formula, space group, system, functional, remark, result
calcium rhodium tin oxide Ca2RhSnO6, #14, -, DFT (r2SCAN), -, energy offset ΔE to the next same-spin valence band 0.00 eV
Cu2SnGeTe4, #42, lattice parameters set to Na2SnGeTe4 values, DFT (r2SCAN), without LO-TO splitting, ω_max(Γ) 178 1/cm
LiSi2N3, #36, -, "r2SCAN with independent particles and G0W0's gap, at long wavelengths", -, Δn(ω→0) in the IPA 0.023; static refractive index in the independent-particle approximation 1.91
intermetallic Y4PdPt5, #12, -, DFT (r2SCAN), -, DOS at the Fermi level (SOC included) 0.55 per eV per atom